Simulation summary

tetragonal La2MgRh4Si3 in P-4m2
functional: r²SCAN
mean Bader effective charge QB of La: 1.56 e
mean Bader effective charge QB of Mg: 1.53 e
mean Bader effective charge QB of Rh: -1.27 e
mean Bader effective charge QB of Si: 0.13 e

tetragonal Ir3RhY4 in P4/mmm
functional: r²SCAN
N(EF): 0.30 per eV per atom

CeY2NpO8 in Pmmm
functional: r²SCAN
energy above hull (E_hull): 10 meV/atom
E_coh per atom: 6.86 eV/atom
density ρ: 7.45 g/cm3
DFT+SOC formation energy: -3.605 eV/atom

hexagonal ScZn2 in P63/mmc
functional: r²SCAN
EFG Vzz (Sc): 0.33 ×10²¹ V/m²
asymmetry parameter of the electric field gradient at Sc: 0.00
absolute value of eQV_zz/h at the scandium nucleus: 1.77 MHz
highest nuclear quadrupole resonance frequency of scandium: 0.379 MHz